| Formula | Space group | Case | Method | Remark | Electron band mass [mₑ] | measured |
|---|---|---|---|---|---|---|
| orthorhombic AlSr3As3 | Pnma | - | r2SCAN+rVV10 | - | 0.37 | - |
| tetragonal TiMgAg2S4 | I-4 | - | r2SCAN | - | 1.60 | - |
| monoclinic PaPm2Cs2Se6 | C2/m | - | r2SCAN+rVV10 | - | 1.40 | - |
| triclinic Mg(H2PO4)2·4H2O | P-1 | - | r2SCAN+rVV10 | - | 0.51 | - |
| orthorhombic CuErBaS3 | Cmcm | - | r2SCAN | - | 0.58 | - |
| KBaOF | R3m | - | r2SCAN | - | 0.50 | - |
| K4Fe2O5 | P21/c | - | r2SCAN+U | - | 18.00 | - |
| triclinic V3UO10 | P-1 | - | r2SCAN+U | - | 5.20 | - |
| orthorhombic Be3PbS3Se | Pmm2 | - | WC | doubtful | 0.62 | - |
| monoclinic C4H9PO4S | Pc | uniaxial strain ε = +1% along [001] | rVV10 | doubtful | 3.50 | - |
| orthorhombic LiNa2BrI2 | Cmcm | - | AM05 | - | 0.30 | - |
| hexagonal MnCd2Se3 | P63mc | - | r2SCAN | not the ground state | 0.10 | - |
| orthorhombic In2SeS | Pmn21 | - | r2SCAN | - | 0.32 | - |
| monoclinic C13H9BrN2O2 | P21 | - | r2SCAN+rVV10 | - | 8.40 | - |
| N | Immm | at 1.5 GPa | r2SCAN | - | 1.79 | - |
| cubic SnCaNaK | F-43m | - | PBEsol | - | 0.23 | - |
| trigonal RhFeI6 | P-31m | - | r2SCAN+U+rVV10 | - | 3.20 | - |
| monoclinic MnZn2SiO6 | P21 | - | r2SCAN+U | - | 3.10 | - |
| NaLi3Cl4 | Imm2 | - | AM05 | - | 0.50 | - |
| orthorhombic YO(NO3) (yttrium oxynitrate) | Pcca | - | r2SCAN+rVV10 | - | 13.00 | - |
| hexagonal AgLiC2 | P-6m2 | under biaxial strain of -3% in the (0001) plane | PBEsol | - | 0.27 | - |
| tetragonal HgAg2GeTe4 | I-4 | - | r2SCAN+rVV10 | - | 0.03 | - |
| Ca2GeSe4 | Ama2 | - | r2SCAN+rVV10 | - | 0.45 | - |
| orthorhombic barium titanium oxide | - | - | HSE06 | - | 0.79 | BaTiO3 (P4mm): electron mass = 6.5 m_e (n-type) |
| monoclinic CaNaBrCl2 | P21/m | - | r2SCAN+rVV10 | - | 0.45 | - |
| orthorhombic CBr3F (tribromofluoromethane) | Pnma | - | vdW-DF-cx | doubtful | 1.38 | - |
| tetragonal Sn2CsBr5 | I4/mcm | +3% [110] uniaxial strain, lateral dimensions fixed | r2SCAN | doubtful | 0.43 | - |
| C20H8Se2 | P21/c | - | rVV10 | - | 4.78 | - |
| RbTaF6 | R-3m | - | PBEsol | doubtful | 6.19 | - |
| monoclinic Fe3Ba4Se10 | P21/c | - | r2SCAN+rVV10 | - | 6.50 | - |
| K3GaF6 | P21/c | - | r2SCAN | - | 0.56 | - |
| orthorhombic strontium plumbate | - | - | r2SCAN | - | 0.60 | - |